DFT results

* InAl2N2As (#119): PET-OMAD-S (machine-learned potential) cell volume (12 atoms) 187.4 Å³
* In2Te5 (#87): PET-OMat-S (machine-learned potential) unit cell volume 516.6 Å³, number of formula units Z 2, volume per atom 36.90 Å³
* La2TeH4 (#166): mBEEF cell volume V (hexagonal axes) 353.5 Å³, number of atoms in the cell 21
* Pb2SeTe (#25): optB86b-vdW cell volume 128.2 Å³, number of formula units Z 1
* PdNiGe2 (#11): SevenNet-0 (machine-learned potential) cell volume (8 atoms) 120.5 Å³, volume per atom 15.06 Å³
* Co2Ni3Cu (#164): EAM (force field) volume of the conventional unit cell 133.6 Å³, number of formula units Z 2
* Ga2S3 (#44): DFT (r2SCAN) cell volume V (Z = 2) 219.4 Å³
* AcCl3 (#176): r2SCANh unit cell volume 234.4 Å³, number of formula units Z 2, volume per atom 29.30 Å³
* Mg5Ir6Al (Immm): N12 cell volume (Z = 2) 343.7 Å³
* AlPS4 (I-4): SCAN conventional cell volume 270.2 Å³, number of formula units Z 2
* Ag7Cu (#69): EAM (force field) unit cell volume 529.9 Å³, number of atoms in the cell 32
* A15 V3Ge (Pm-3n): HSE12 unit cell volume (8 atoms) 104.5 Å³